DFT results

formula	space group	method	result
NpLa2Cs3S6	C2/m	r²SCAN+rVV10 shifted to the HSE06 gap	RI (long-wavelength limit) 2.19; high-frequency dielectric constant 4.79; 589 nm refractive index 2.44; Δn (long-wavelength limit) 0.151; birefringence at 589 nm 0.389; direct-transition absorption onset at α = 1 × 10⁴ cm⁻¹ 2.03 eV
C17H15ClO2S	P-1	r²SCAN+rVV10 shifted to the HSE06 gap	RI (long-wavelength limit) 1.80; high-frequency dielectric constant 3.23; 589 nm refractive index 1.85; Δn (long-wavelength limit) 0.168; birefringence at 589 nm 0.192; ν_d 21
Al10Si2O19	Cmc21	r²SCAN shifted to the HSE06 gap	RI (long-wavelength limit) 1.61; high-frequency dielectric constant 2.60; 589 nm refractive index 1.62; Δn (long-wavelength limit) 0.006; birefringence at 589 nm 0.006; ν_d 77
Ag2CsI3	Pnma	r²SCAN+rVV10 shifted to the HSE06 gap	RI (long-wavelength limit) 2.04; high-frequency dielectric constant 4.15; 589 nm refractive index 2.12; Δn (long-wavelength limit) 0.055; birefringence at 589 nm 0.076; ν_d 16
C16H12Cl4N2O2	C2/c	r²SCAN+rVV10 shifted to the HSE06 gap	RI (long-wavelength limit) 1.92; high-frequency dielectric constant 3.70; 589 nm refractive index 2.08; Δn (long-wavelength limit) 0.521; birefringence at 589 nm 0.744; direct-transition absorption onset at α = 1 × 10⁴ cm⁻¹ 2.52 eV
C20S2F14	C2/m	r²SCAN+rVV10 shifted to the HSE06 gap	RI (long-wavelength limit) 1.91; high-frequency dielectric constant 3.64; 589 nm refractive index 2.04; Δn (long-wavelength limit) 0.679; birefringence at 589 nm 0.857; direct-transition absorption onset at α = 1 × 10⁴ cm⁻¹ 2.71 eV
ScNa2SbSe4	P2/m	r²SCAN+rVV10 shifted to the HSE06 gap	RI (long-wavelength limit) 2.98; high-frequency dielectric constant 8.88; 589 nm refractive index 3.73; Δn (long-wavelength limit) 0.480; birefringence at 589 nm 1.243; direct-transition absorption onset at α = 1 × 10⁴ cm⁻¹ 2.03 eV
C13H16O4	P-1	r²SCAN+rVV10 shifted to the HSE06 gap	RI (long-wavelength limit) 1.74; high-frequency dielectric constant 3.01; 589 nm refractive index 1.79; Δn (long-wavelength limit) 0.403; birefringence at 589 nm 0.479; ν_d 18
LiCeC2N4	P21/m	r²SCAN shifted to the HSE06 gap	RI (long-wavelength limit) 1.92; high-frequency dielectric constant 3.70; 589 nm refractive index 1.96; Δn (long-wavelength limit) 0.357; birefringence at 589 nm 0.375; ν_d 38
Re2CuAgO8	C2/m	r²SCAN+rVV10 shifted to the HSE06 gap	RI (long-wavelength limit) 2.30; high-frequency dielectric constant 5.30; 589 nm refractive index 2.71; Δn (long-wavelength limit) 0.289; birefringence at 589 nm 0.757; direct-transition absorption onset at α = 1 × 10⁴ cm⁻¹ 2.25 eV
fluorosulphuric acid (HSO3F)	P212121	r²SCAN+rVV10 shifted to the HSE06 gap	RI (long-wavelength limit) 1.51; high-frequency dielectric constant 2.27; 589 nm refractive index 1.51; Δn (long-wavelength limit) 0.085; birefringence at 589 nm 0.087; ν_d 90
Fr2BrCl	R-3m	r²SCAN+rVV10 shifted to the HSE06 gap	RI (long-wavelength limit) 1.64; high-frequency dielectric constant 2.68; 589 nm refractive index 1.66; Δn (long-wavelength limit) 0.002; birefringence at 589 nm 0.002; ν_d 41